DFT results

[HSE06] CuCo(PO4)2 (space group P21/m, monoclinic), (010) face, O-terminated, with O and CuCoP2O4 beneath, from the bulk band edges: VBM depth below vacuum = 9.2 eV
[PBEsol] MgNiN (magnesium nickel nitride) (space group P4/mmm, tetragonal), (110) face, 13.2-Å-thick slab: average nearest-neighbor distance = 1.906 Å, film thickness measured between the outermost atomic centers = 11.18 Å, minimum atomic pair distance r_min = 1.770 Å
[r2SCAN] intermetallic Ag8In2Ga3 (space group P2/m, monoclinic): electronic density of states at the Fermi level N(E_F) = 0.29 per eV per atom
[rVV10] bcc tantalum: elastic stiffness coefficient c33 = 260 GPa, elastic stiffness coefficient c44 = 83.0 GPa, elastic stiffness coefficient c66 = 83.0 GPa; vs expt.: C44 = 81.8 GPa (single crystal, 298 K, adiabatic)
[r2SCAN] intermetallic CrRu3 (space group Pmm2, orthorhombic): Cr 3d PDOS at E_F (states/eV/Cr atom) = 0.71, Ru 4d PDOS at E_F (states/eV/Ru atom) = 0.86
[r²SCAN+rVV10] C3H5Cl3MnN2 (space group C2/c): mean combined spin moment of each Mn atom and the polarization it induces = 5 Bohr magnetons
[r2SCAN] monoclinic samarium niobate: avg. on-site spring constant k of Sm = 217 N/m, avg. on-site spring constant k of Nb = 607 N/m, avg. on-site spring constant k of O = 217 N/m
[WC] Mg3ZnIn2 (space group P4/mmm): N(E) within ~0.2 eV of E_F = 0.389 states/eV per atom
[HSE06] C18H14FNO2 (space group P-1, triclinic): calculated minimum direct energy gap = 3.55 eV, calculated electronic band gap E_g with SOC included = 3.55 eV
[SevenNet-0 (machine-learned potential)] FeCuGe (space group Cmcm): volume = 13 Å^3/atom
[r2SCAN] intermetallic NbVFe2 (space group P4/mmm, tetragonal): interband contribution to ε_2 at 3 eV = 20, interband contribution to ε_2 at 5 eV = 9.7
[the study of a defect in HSE06 (with r²SCAN's lattice and size correction)] Bi7Ta3O18 (bismuth tantalum oxide) (space group P1, triclinic), Ge on the Bi site (GeBi): donor ionisation energy E_C − E_D calculated with HSE06 = 1.19 eV, defect acceptor ionization energy E_A − E_V calculated with HSE06 = 2.50 eV, deepest defect level from the nearest band edge (HSE06) = 1.19 eV
[r2SCAN] BiReO4(OH)2 (space group P1, triclinic): ΔH_f = -1.4 eV atom⁻¹
[r²SCAN+U] CaMn2O4 (calcium manganese oxide) (space group Pnma, orthorhombic): electron DOS mass m_de = 2.8 mₑ, electron effective density of states (Nc) at 300 K = 1.2e+20 cm⁻³, splitting between the lowest CB and the next like-spin CB = 0.32 eV, hole effective mass m_p* = 2.6 mₑ, effective hole mass for density of states calculations = 5.8 mₑ, effective density of states for holes at T = 300 K = 3.5e+20 cm⁻³
[HSE06] VRu2Zn (space group Fm-3m) (remark: doubtful: it includes the strain energy of another functional's geometry): ΔH_f = -0.4 eV atom⁻¹
[r2SCAN] Na3Cd3OsO8 (sodium cadmium osmium oxide) (space group R-3m, rhombohedral): shortest Os–O bond length = 1.90 Å, shortest Cd–O bond length = 2.20 Å, shortest Na–O bond length = 2.37 Å